Calculated properties

AgInGa4Te8 (space group C2) was studied in r2SCAN+SOC (remark: The undoped crystal's own electrons and holes change the coefficient by 10 μV/K or more up to 10¹⁸ per cm³ at 600 K and up to 10¹⁹ at 900 K, and the second set's often at heavier doping and lower temperature too. Those values, of which some even have their sign reversed, hang on the gap, and on giving electrons and holes the same relaxation time. r2SCAN usually makes a gap too narrow. HSE06 gives these bands a gap of 0.75 eV), where its 300 K undoped thermopower along the axis of third-highest σ equals -392 μV/K, its 600 K undoped thermopower along the axis of third-highest σ equals -216 μV/K and its 900 K undoped thermopower along the axis of third-highest σ equals -151 μV/K.

Mn3PtAs (space group P-4m2) was studied in SevenNet-0 (machine-learned potential), where its formation enthalpy equals 0.3 eV atom⁻¹.

orthorhombic Sb3 Sc5 (space group #62) was studied in DFT-r2SCAN, where its nearest-neighbour bond length d(Sc–Sb) equals 2.85 Å.

monoclinic Ag5 Au7 (space group #12) was studied in DFT-r2SCAN, where its bulk resistivity times mean free path along the axis where the product is largest equals 12.1 ×10⁻¹⁶ Ω m².

Within DFT-HSE06, orthorhombic Cl1 La1 Se1 (space group #62) is found to have a calculated electronic band gap of 2.1 eV.

hexagonal Se2 Tl1 Y1 (space group #194) (ε_biax = +2% in the (0001) plane, all other strains zero) was studied in DFT-r2SCAN, where its avg. NN distance r_NN equals 3.024 Å, its minimum distance from Y to its nearest neighbors equals 2.906 Å and its longest Y bond length in the first coordination shell equals 2.906 Å.

Within DFT-HSE06, tetragonal Ba2 Br1 In1 O3 (space group #129) (under biaxial strain of +1% in the (001) plane) is found to have a calculated direct gap E_g,dir of 3.708 eV.

Within DFT-HSE06, tetragonal Al2 Mo1 O6 (space group #136) is found to have a calculated electronic band gap of 2.2 eV.